DFT results

When monoclinic Li2Co(SO4)2 (No. 14) is calculated with r2SCAN+U, the gap slope with pressure is 3.1 meV/GPa, the theoretical gap slope with log volume is -0.16 eV, the theoretical least direct gap slope with log volume is 0.03 eV, the log moment slope with log volume is 0.00 and the hydrostatic bulk modulus is 53.9 GPa.
We ran r²SCAN on monoclinic AgGe2O2(AsO4) (No. 15) and found that its gap slope with pressure is 38.4 meV/GPa, its theoretical gap slope with log volume is -2.20 eV, its theoretical least direct gap slope with log volume is -0.16 eV and its hydrostatic bulk modulus is 57.3 GPa.